First-principles data

Task: estimate the GGA-PBEsol result for Bi3Sb2Se2 (P-1).
Answer: cell volume (7 atoms) 217.6 Å³ and volume per atom 31.08 Å³

Q: What does PET-OMat-S (machine-learned potential) give for IrAgPtNiAl$_{4}$ (Pmmm, no. 47)?
A: The cell volume (Z = 1) is 114.1 Å³ and the volume per atom is 14.26 Å³.

Task: estimate the r²SCAN result for GdCo12B6 (R-3m).
Answer: cell volume (hexagonal axes) 558.0 Å³, number of atoms in the cell 57 and volume per atom 9.790 Å³

Task: estimate the HSE12s result for Ti$_{2}$SnN (R3m, no. 160).
Answer: cell volume (hexagonal axes, Z = 3) 168.0 Å³

Task: estimate the GGA-PBEsol result for ZrSeS (Imma, no. 74).
Answer: cell volume (24 atoms) 570.3 Å³

Q: What does PBE+D3(BJ) give for InGaS$_{2}$ (P6$_{3}$mc, no. 186)?
A: The cell volume (8 atoms) is 190.4 Å³.

Q: What does MACE-MPA-0 (machine-learned potential) give for La2FeGaO6 (P4/mmm)?
A: The cell volume (Z = 1) is 120.9 Å³.

Task: estimate the HSE result for Ti$_{2}$RuNiBi$_{2}$ (I$\bar{4}$2d, no. 122).
Answer: cell volume 456.2 Å³ and number of formula units Z 4

Q: What does r²SCAN give for TiTe$_{2}$ (Fdd2, no. 43)?
A: The cell volume (Z = 24) is 2166 Å³ and the volume per atom is 30.08 Å³.

Task: estimate the rVV10 result for B$_{4}$Se$_{4}$Cl$_{3}$F (Amm2, no. 38).
Answer: cell volume (24 atoms) 559.9 Å³

Q: What does HISS give for YPt$_{4}$Ag (F$\bar{4}$3m, no. 216)?
A: The cell volume (Z = 4) is 421.3 Å³ and the volume per atom is 17.55 Å³.

Q: What does r²SCAN give for Zn2SnSiAs4 (I-42m)?
A: The cell volume is 371.7 Å³ and the number of formula units Z is 2.

Task: estimate the GGA-PBE result for Sn$_{5}$C$_{3}$ (P$\bar{4}$3m, no. 215).
Answer: cell volume (Z = 1) 170.9 Å³ and volume per atom 21.36 Å³

Q: What does r²SCAN give for PdNiSn2 (P4mm)?
A: The cell volume (4 atoms) is 71.87 Å³.

Q: What does LDA give for Sb₂OSeS (No. 1) (remark: doubtful: the cells may differ in a second way, such as a distortion that only some of them made, so their differences needn't come from the stated change)?
A: The cell volume is 217.8 Å³ and the number of atoms in the cell is 10.

Q: What does r²SCAN give for Pr$_{15}$ScI$_{16}$O$_{80}$ (C2, no. 5)?
A: The cell volume is 3295 Å³, the number of atoms in the cell is 224 and the volume per atom is 14.71 Å³.